Simulation summary

With HSE06 with spin–orbit coupling, we obtain for p-type carriers in GaTeCl [Pnnm, No. 58] a thermopower at 900 K for a doping level of 1e+18 cm⁻³ of 616 μV/K, a thermopower at 900 K for a doping level of 1e+19 cm⁻³ of 419 μV/K, a thermopower at 900 K for a doping level of 1e+20 cm⁻³ of 232 μV/K and a thermopower at 900 K for a doping level of 1e+21 cm⁻³ of 96 μV/K.
With r2SCAN with spin–orbit coupling, we obtain for electrons in NaC3H2O3N3·H2O [P-1] (remark: The electrons are so heavy that they may hop rather than move in bands, which the calculation assumes) a thermopower at 900 K for a doping level of 1e+18 cm⁻³ of -777 μV/K, a thermopower at 900 K for a doping level of 1e+19 cm⁻³ of -578 μV/K, a thermopower at 900 K for a doping level of 1e+20 cm⁻³ of -380 μV/K and a thermopower at 900 K for a doping level of 1e+21 cm⁻³ of -183 μV/K.